Computed values

Within DFT (PBEsol), LaSnBi (Cmcm, no. 63) is found to have a density of 8.60 g/cm³, an energy above competing phases of 2 meV/atom and a states at Fermi level of 0.41 per eV per atom.